Simulation summary

formula	symmetry	method	calculated smallest valence-to-conduction band separation at the same k-point [eV]	calculated SOC-corrected band gap [eV]
CoVO4	C2/m	hybrid DFT (HSE06)	3.29	3.27